Formula, Symmetry, Method, Remark, Result
β′-ZnAg, "Pm-3m, cubic", DFT-r2SCAN, -, cell volume V (2 atoms) 30.94 Å³; volume per atom 15.47 Å³
CTe₂, "Pbcn, orthorhombic", HSE06+D3, -, cell volume V 463.8 Å³; number of formula units Z 4
Rb₄N₅(N₃)I₂, "Pmm2, orthorhombic", r2SCAN+rVV10, -, cell volume V 356.9 Å³; number of atoms in the cell 14
Li6SiMoO8, Pm, PET-OMAD-S (machine-learned potential), -, cell volume V 168.1 Å³; number of formula units Z 1
Y₂MgPd₄Ge₃, "P-4m2, tetragonal", DFT-r2SCAN, -, cell volume V (Z = 1) 185.5 Å³
WCo₃Si₈, "Cmmm, orthorhombic", GFN1-xTB (tight binding), doubtful: it relaxed to a cell whose proportions differ from the given one's by over 8%, cell volume V 358.6 Å³; number of formula units Z 2
Al4P3As, R3m, GFN1-xTB (tight binding), -, cell volume V (hexagonal axes) 514.7 Å³; number of formula units Z 3; volume per atom 21.45 Å³
AlBN2, P-3m1, r2SCAN+rVV10, -, cell volume V 98.43 Å³; number of formula units Z 2
AuRh, P-6m2, HISS, -, cell volume V (2 atoms) 32.37 Å³
Sc₆Fe₂Al, "Immm, orthorhombic", DFT-r2SCAN, -, cell volume V 733.7 Å³; number of formula units Z 4; volume per atom 20.38 Å³
K₃Bi₂(BO₃)₃, "P2₁/c, monoclinic", r2SCANh, -, cell volume V (Z = 4) 1066 Å³
Fr₂TlSbBr₆, "Fm-3m, cubic", r2SCAN+rVV10, -, cell volume V 1603 Å³; number of formula units Z 4; volume per atom 40.08 Å³
2H-AlP, -, PET-OMat-S (machine-learned potential), -, cell volume V (4 atoms) 83.54 Å³
ordered Ga₀.₅Al₀.₅Sb, "R3m, rhombohedral", DFT-r2SCAN, -, "cell volume V (hexagonal axes, 12 atoms) 350.6 Å³; volume per atom 29.22 Å³"
Fr₂NaCdF₆, "Fm-3m, cubic", DFT-r2SCAN, -, cell volume V (40 atoms) 738.8 Å³; volume per atom 18.47 Å³
Li₁₆Ta₂P₈O, "R-3, rhombohedral", DFT-PBEsol, -, cell volume V (hexagonal axes) 1271 Å³; number of atoms in the cell 81
InGaSbAs, R3m, SevenNet-0 (machine-learned potential), -, cell volume V (hexagonal axes) 357.6 Å³; number of formula units Z 3
PtRh₃Al₄, "Im-3m, cubic", OFR2, -, cell volume V 214.8 Å³; number of atoms in the cell 16; volume per atom 13.43 Å³
CaLaAuCd, "F-43m, cubic", PET-OMAD-S (machine-learned potential), -, cell volume V (16 atoms) 416.8 Å³
CdZn₂O₃, "P3m1, trigonal", DFT-PBEsol, -, cell volume V 158.1 Å³; number of atoms in the cell 12
BaSrCl4, P4/mmm, DFT-PBEsol, -, cell volume V 177.7 Å³; number of formula units Z 1
Fe₅Co₂B₂, "I4₁/amd, tetragonal", DFT-r2SCAN, -, cell volume V (Z = 4) 362.2 Å³; volume per atom 10.06 Å³
BaFeTeO₆, "P312, trigonal", DFT-r2SCAN, doubtful, cell volume V (Z = 1) 133.7 Å³
Ta₃Ru₂In₃, "P-62m, hexagonal", DFT-HSE06, -, cell volume V (8 atoms) 144.3 Å³
Pb₄CuSe₄Br, "P3m1, trigonal", DFT-HSE06, -, cell volume V 284.4 Å³; number of atoms in the cell 10; volume per atom 28.44 Å³
Y₂CN₂O₂, "P6₃/mmc, hexagonal", PET-OMat-S (machine-learned potential), -, cell volume V (14 atoms) 197.7 Å³; volume per atom 14.12 Å³
RbPaWO₆, "Imma, orthorhombic", DFT-r2SCAN, -, cell volume V 634.7 Å³; number of formula units Z 4
NiO(OH), "Pmn2₁, orthorhombic", r2SCAN+rVV10, -, cell volume V 57.44 Å³; number of formula units Z 2
rhombohedral K₂Sn₂O₃, "R-3m, rhombohedral", DFT-HSE06, -, "cell volume V (hexagonal axes, 21 atoms) 453.6 Å³; volume per atom 21.60 Å³"
NbAu4, R-3m, DFT-r2SCAN, -, "cell volume V (hexagonal axes, Z = 3) 263.9 Å³; volume per atom 17.60 Å³"
AcTc2O8I, P-3m1, DFT-r2SCAN, -, cell volume V (Z = 1) 287.8 Å³
Cu2ZrGa, Fm-3m, DFT-PBE, -, cell volume V 242.7 Å³; number of atoms in the cell 16; volume per atom 15.17 Å³